First-principles data

Ni16Sn15PO48 (R3, rhombohedral)
functional: r²SCAN+U
remark: the magnetic order is undecided
net magnetic moment: 0.0 μB per atom

Ca2Ni4RhAs3 (calcium nickel rhodium arsenide) (P-4m2, tetragonal)
functional: r²SCAN
net magnetic moment: 0.0 μB per atom

RbNpSe2 (rubidium neptunium selenide) (R-3m, rhombohedral)
functional: r²SCAN+rVV10
net magnetic moment: 1.0 μB per atom

HfV3S5Te3 (P3m1, trigonal)
functional: rev-vdW-DF2
net magnetic moment: 0.2 μB per atom

Bi2OTe2 (P4/nmm, tetragonal)
functional: HSE06+D3
net magnetic moment: 0.0 μB per atom

MgAlON (P4/mmm, tetragonal)
functional: r²SCAN
net magnetic moment: 0.0 μB per atom

AuGeAs (C2, monoclinic)
functional: r²SCAN+rVV10
net magnetic moment: 0.0 μB per atom

Ba-Bi compound BaBi2 (P21/m, monoclinic)
functional: r²SCAN+rVV10
net magnetic moment: 0.0 μB per atom

Ca2Mn3O8 (calcium manganese oxide) (C2/m, monoclinic)
functional: HSE06
net magnetic moment: 0.0 μB per atom

LaScTe2 (R3m)
functional: r²SCAN+rVV10
net magnetic moment: 0.0 μB per atom

V4Mn (I4/m)
functional: r²SCAN
remark: the magnetic order is undecided
net magnetic moment: 0.2 μB per atom

Fe-Ir-Ni compound Fe2Ir5Ni2 (C2/m, monoclinic), (001) face, film 11.1 angstroms in thickness
functional: LDA
remark: not the ground state
net magnetic moment: 0.6 μB per atom